r²SCAN predicts that BaZrF6 (space group Cmme) has a centre of gravity of the occupied Ba p-orbital PDOS of -8.22 eV.